DFT results

MACE-MPA-0 (machine-learned potential) predicts that RbKNa4H6 (C2/m, #12) has a cell volume V of 428.4 Å³ and a number of atoms in the cell of 24. PET-MAD-S 1.6+D3(BJ) (machine-learned potential) predicts that In2TeS4 (C2/m, #12) has a cell volume V (Z = 2) of 359.8 Å³. SevenNet-l3i5 (machine-learned potential) predicts that MgLa2HfO6 (R-3, #148) has a cell volume V (hexagonal axes) of 399.7 Å³ and a number of atoms in the cell of 30. PET-MAD-S 1.6 (machine-learned potential) predicts that Mg4CuSe5 (Immm) has a cell volume V of 397.6 Å³, a number of formula units Z of 2 and a volume per atom of 19.88 Å³. r2SCAN meta-GGA predicts that Mg2Pd3Sb (P-3m1, #164) has a cell volume V (Z = 2) of 199.0 Å³. SCAN predicts that KIBr2 (P6_3/mmc, #194) has a cell volume V (8 atoms) of 383.8 Å³. r2SCAN meta-GGA gives MgAg3 (Imma) a cell volume V of 281.0 Å³ and a number of atoms in the cell of 16. DFT (PBEsol) gives HfTiCu (P4/nmm, #129) a cell volume V of 98.51 Å³, a number of formula units Z of 2 and a volume per atom of 16.42 Å³. r2SCAN meta-GGA gives Pt4Au (C2/m, #12) a cell volume V (10 atoms) of 156.9 Å³. DFT (PBEsol) gives CaPbTi2O6 (P4/mmm) a cell volume V (10 atoms) of 117.2 Å³. r2SCAN meta-GGA predicts that MgCuO3 (R-3, #148) has a cell volume V (hexagonal axes, 30 atoms) of 291.4 Å³. DFT (PBEsol) predicts that RuNi3Rh3Al (R3m) has a cell volume V (hexagonal axes, Z = 3) of 298.3 Å³.